DFT results

Compound & Symmetry & Functional & Ratio of bulk to shear moduli (K/G) & Speed of sound (longitudinal) [km s⁻¹] & Shear wave velocity [km s⁻¹] & Average sound velocity [km s⁻¹] & Debye characteristic temperature [K] & Amorphous limit of the lattice thermal conductivity [W m-1 K-1] \\
\hline
Mn2As2O7 & C2/m & r²SCAN+U & 2.60 & 6.19 & 3.12 & 3.50 & 446 & 1.3 \\